Simulation summary

Rb2Mn3Te4 (space group P42/mcm)
functional: r2SCAN+rVV10
ρ: 4.79 g/cm³
energy relative to competing phases: 5 meV atom⁻¹
cohesive energy: 3.36 eV atom⁻¹

Ni2Pd3Au2O8 (space group P-1)
functional: r2SCAN+U
calculated direct gap Eg^dir: 1.30 eV